When BiY2K3S6 in C2/m is calculated with r²SCAN shifted to the HSE06 gap with spin–orbit coupling, the absorption threshold for vertical transitions at α = 1 μm⁻¹ is 3.25 eV, the theoretical absorption edge offset above E_g is 0.03 eV, the absorption threshold for vertical transitions at α = 10 μm⁻¹ is 3.25 eV, the α_direct at λ = 589 nm is 0.00 per μm and the ideal solar cell efficiency η (thickness L = 0.5 μm, direct absorption) is 2.5 %.
When a Ce_{Lu} center in M-fergusonite NbLuO4 is calculated with HSE06 hybrid DFT, the transition level ε(0/+) measured from the VBM is 2.88 eV and the donor ionization energy (0/+) is 2.35 eV.
When Ca3P2 in C2/m is calculated with r²SCAN+rVV10, the energy offset between the first and second valence bands is 0.08 eV.
We ran r²SCAN shifted to the HSE06 gap on ErWB4 in Pbam and found that its long-wavelength index of refraction is 5.34, its electronic part of the relative permittivity (ε_el) is 28.5, its real refractive index (589 nm) is 3.83, its birefringence Δn at long wavelengths is 0.424, its birefringence at a wavelength of 589 nm is 0.589 and its absorption threshold for vertical transitions at α = 1 μm⁻¹ is 0.61 eV.
When the (110) facet of ordered GaSb0.25P0.75 in P-43m is calculated with r2SCAN meta-GGA, the surface formation energy is 0.71 J/m2.
When Ga4NiCo2Y in R-3m is calculated with r2SCAN meta-GGA, the 4d-projected local density of states at the Fermi level per eV per yttrium atom is 0.49, the 3d-projected local density of states at the Fermi level per eV per cobalt atom is 0.60, the 3d-projected local density of states at the Fermi level per eV per nickel atom is 0.26, the 4s-projected local density of states at the Fermi level per eV per gallium atom is 0.017 and the 4p-projected local density of states at the Fermi level per eV per gallium atom is 0.18.
We ran BLYP on beta-GaCo (+3.6% uniaxial strain along [001], other dimensions held) and found that its density of electronic states g(E) within roughly 0.2 eV on either side of the Fermi level is 0.714 states/eV per atom, its Fermi-surface average of v_F is 2.628 10⁵ m/s, its strain energy E_s is 5.388 meV/atom and its uniaxial stress (tension positive) is 4.894 GPa.
We ran r2SCAN meta-GGA on SnPtO4 in Pmc21 and found that its ρ_calc is 8.52 g/cm3, its energy relative to competing phases is 67 meV/atom and its cohesive energy E_c is 4.56 eV atom⁻¹.
When Zn2Pd4MgY in R-3m is calculated with r2SCAN meta-GGA, the principal EFG component V_zz at the Y site is -4.11 ×10²¹ V/m², the EFG asymmetry parameter η at the Y site is 0.00, the principal EFG component V_zz at the Mg site is -0.67 ×10²¹ V/m², the EFG asymmetry parameter η at the Mg site is 0.00, the absolute value of the nuclear quadrupole coupling constant of magnesium is 3.22 MHz and the highest NQR transition frequency for Mg is 0.965 MHz.
When Al3Cu2NiHfSc2 in Amm2 (+3.6% biaxial strain in the (001) plane, other dimensions held) is calculated with r2SCAN meta-GGA, the nearest-neighbor distance averaged over all atoms is 2.623 angstrom, the minimum distance from Ni to its nearest neighbors is 2.514 angstrom and the longest Ni–neighbour distance in the first coordination sphere is 2.862 angstrom.
We ran r2SCAN meta-GGA on Ni3Pt4 in I4/mmm and found that its formation energy per atom is -0.13 eV atom⁻¹.
We ran r2SCAN meta-GGA on Zn2Pt6La3 in Im-3m and found that its principal EFG component V_zz at the La site is 16.0 ×10²¹ V/m², its EFG asymmetry parameter η at the La site is 0.00, its absolute value of the nuclear quadrupole coupling constant of lanthanum is 79.9 MHz, its highest NQR transition frequency for La is 17.1 MHz, its principal EFG component V_zz at the Zn site is 11.1 ×10²¹ V/m² and its EFG asymmetry parameter η at the Zn site is 0.00.
When RhCu6F12 in R-3 is calculated with HSE06 hybrid DFT, the theoretical bandgap E_g for a single spin orientation is 4.16 eV.
When conduction electrons in Ca5Sb3F in I4/mcm is calculated with r²SCAN with spin–orbit coupling (remark: The undoped crystal's own electrons and holes change the coefficient by 10 μV/K or more up to 10¹⁸ per cm³ at 600 K and up to 10¹⁹ at 900 K, and the second set's often at heavier doping and lower temperature too. Those values hang on the gap, and on giving electrons and holes the same relaxation time. r2SCAN usually makes a gap too narrow. HSE06 gives these bands a gap of 0.81 eV), the S (600 K, doping 1e+18 cm⁻³) is -599 μV/K, the S (600 K, doping 1e+19 cm⁻³) is -424 μV/K, the S (600 K, doping 1e+20 cm⁻³) is -234 μV/K and the S (600 K, doping 1e+21 cm⁻³) is -80 μV/K.
When Nb2Ta2Ti in C2/m is calculated with r2SCAN meta-GGA, the C11 is 225 GPa, the C12 is 144 GPa, the C13 is 150 GPa, the C22 is 228 GPa, the C23 is 138 GPa and the C33 is 221 GPa.
When TiNbC in R3m is calculated with DFT (PBEsol), the minimum optical phonon frequency ω_min at the Γ point (imaginary modes negative) is 220.5 cm^-1.